First-principles data

Sn3Pd12Y (P4/mmm, no. 123) / DFT (r2SCAN) / Re εr at 633 nm wavelength: -4.9 / imaginary part of the dielectric function at 633 nm: 31
LuRhF7 (P21) / DFT (r2SCAN) / conduction-band effective mass along b: 18 m0 / electron effective mass along a direction 20° from [100]: 20 m0 / electron effective mass at 7° from [101]: 28 m0
La2RhCuGe2 (P-6m2) / DFT (r2SCAN) / mean Bader basin volume V_Bader of La: 22.5 Å³ / mean Bader basin volume V_Bader of Rh: 23.5 Å³ / mean Bader basin volume V_Bader of Cu: 18.5 Å³ / mean Bader basin volume V_Bader of Ge: 23.6 Å³
Ni(VO)2(PO4)2·4H2O (I4/m, no. 87), T = 300 K / r²SCAN+U / lattice thermal conductivity including grain-boundary scattering (100 nm grains): 3.7 W/(m K) / isochoric heat capacity per unit volume: 2.41 MJ/(m³ K)
AuCaF5 (P-1, no. 2) / DFT (r2SCAN) / hull distance: 68 meV atom⁻¹ / cohesive energy: 3.89 eV atom⁻¹ / D_calc: 4.64 g cm⁻³ / ΔEf with SOC: -2.489 eV atom⁻¹
γ-Ti3O5 / r²SCAN+U / D_calc: 4.26 g cm⁻³ / E_compound − E_competing phases: 14 meV atom⁻¹; vs experiment: density = 4.35 g/cm³ (γ, monoclinic, X-ray density)
RuCa4N4 (P-1, no. 2) / MS0 (remark: doubtful: it includes the strain energy of another functional's geometry) / formation enthalpy: -0.6 eV atom⁻¹
alpha-InCuSe2 / hybrid DFT (HSE06) / calculated minimum direct band gap: 0.771 eV; vs experiment: band gap = 1.03 eV
GaV5C2 (Immm, no. 71) / r²SCANh / calculated band gap: 0.0 eV
YKTeSe (R3m, no. 160) / r²SCAN+rVV10 / density of states effective mass for electrons: 1.4 m0 / effective density of states in the conduction band at 300 K: 4.3e+19 cm^-3 / energy distance from the lowest conduction band to the next: 1.99 eV / effective hole mass: 0.63 m0 / density of states effective mass of holes: 1.3 m0 / effective valence band density of states (300 K): 3.5e+19 cm^-3
Zn6CuCa2 (P-3m1, no. 164) / SevenNet-l3i5 (machine-learned potential) / bulk modulus B0: 56 GPa
La6NbNi (P63/mmc) / DFT (r2SCAN) / D_calc: 6.70 g cm⁻³ / cohesive energy: 4.22 eV atom⁻¹ / N(EF): 1.08 per eV per atom
BaTi3N4 (P4/nmm) / DFT (r2SCAN) / cell volume per atom: 13 Å3/atom
Al2Pd3Ca (P6/mmm, no. 191) / DFT (r2SCAN) / CIE 1976 lightness: 87 / redness (a*): -2 / b* coordinate in CIELAB colour space: 13 / chroma in the CIE L*a*b* colour space: 13
SrSiAs2 (I-42d, no. 122) / TM / formation enthalpy: -0.7 eV atom⁻¹
GaPdAg2F6 (P-1, no. 2) / DFT (r2SCAN) / mean Bader basin volume V_Bader of Ag: 17.9 Å³ / mean Bader basin volume V_Bader of Pd: 17.1 Å³ / mean Bader basin volume V_Bader of Ga: 6.4 Å³ / mean Bader basin volume V_Bader of F: 12.1 Å³